DFT results

Within HSE06 hybrid DFT, GaScB2N4 (I-4m2) is found to have a unit cell volume of 166.2 Å³, a number of formula units Z of 2 and a volume per atom of 10.39 Å³.
Within r²SCAN+rVV10, ZrSn3S3Se5 (P3m1) is found to have a unit cell volume (Z = 1) of 299.6 Å³.
Cs2Au2ICl5 (I4mm) was studied in r²SCAN+rVV10, where its unit cell volume equals 631.8 Å³ and its number of formula units Z equals 2.
Within PET-MAD-S 1.6+D3(BJ) (machine-learned potential), sulfur(IV) oxide (Pmc2_1) is found to have a unit cell volume of 327.0 Å³, a number of formula units Z of 8 and a volume per atom of 13.62 Å³.
Within r2SCAN meta-GGA, Rb2Pt (Fm-3m) is found to have a unit cell volume (12 atoms) of 485.3 Å³.
perovskite sodium metaantimonate was studied in GGA-PBEsol, where its unit cell volume (20 atoms) equals 230.9 Å³.
RuNi2Al3 (P4/mmm) was studied in PET-OMat-S (machine-learned potential), where its unit cell volume (6 atoms) equals 75.59 Å³.
Within r2SCAN meta-GGA, Ca4PdPt2Ag (R-3m) is found to have a unit cell volume (hexagonal axes) of 523.2 Å³, a number of formula units Z of 3 and a volume per atom of 21.80 Å³.
Li8TiP4 (P4_2mc) was studied in r2SCAN meta-GGA, where its unit cell volume (Z = 2) equals 409.2 Å³ and its volume per atom equals 15.74 Å³.
Within vdW-DF3-opt2, HfAuLi2 (F-43m) is found to have a unit cell volume of 262.9 Å³, a number of atoms in the cell of 16 and a volume per atom of 16.43 Å³.
Within r2SCAN meta-GGA, ScIr2Si2 (I4/mmm) is found to have a unit cell volume (Z = 2) of 156.2 Å³.
Within SevenNet-0 (machine-learned potential), HfWN2 (P-6) is found to have a unit cell volume (12 atoms) of 138.3 Å³ and a volume per atom of 11.52 Å³.
anatase-type ZrO2 (I41/amd) was studied in rev-vdW-DF2, where its unit cell volume equals 173.2 Å³ and its number of formula units Z equals 4.
Nb3PtS8 (P-3m1) was studied in rVV10, where its unit cell volume (Z = 1) equals 242.5 Å³ and its volume per atom equals 20.21 Å³.
Cs2Rb8Cr11Te16 (P1) was studied in r2SCAN meta-GGA, where its unit cell volume (Z = 1) equals 1347 Å³ and its volume per atom equals 36.41 Å³.
KZn2BO3Br2 (R32) was studied in MS1, where its unit cell volume (hexagonal axes) equals 620.0 Å³ and its number of formula units Z equals 3.
Within r²SCAN+rVV10, Li2BaSrGa2N4 (P2_1/c) is found to have a unit cell volume of 555.2 Å³, a number of atoms in the cell of 40 and a volume per atom of 13.88 Å³.
Er4GeSe3 (I4/mmm) was studied in r²SCAN+rVV10, where its unit cell volume (16 atoms) equals 368.8 Å³.
Within DFT-LDA, ZrTiGe (P-62m) is found to have a unit cell volume (9 atoms) of 154.5 Å³ and a volume per atom of 17.17 Å³.
Within BLYP, TaMo7 (P4/mmm) is found to have a unit cell volume (Z = 1) of 133.8 Å³.
ZrPtAs2Cl2 (P2/m) was studied in r²SCAN+D3(BJ), where its unit cell volume equals 130.9 Å³ and its number of atoms in the cell equals 6.
Within vdW-DF2, SrPtGa3 (I4mm) is found to have a unit cell volume (Z = 2) of 234.3 Å³.
Mn2FeSi (F-43m) was studied in WC (remark: doubtful), where its unit cell volume (Z = 4) equals 170.2 Å³.
AlB3N3As (R3m) was studied in HSE06 hybrid DFT, where its unit cell volume (hexagonal axes) equals 212.6 Å³, its number of atoms in the cell equals 24 and its volume per atom equals 8.858 Å³.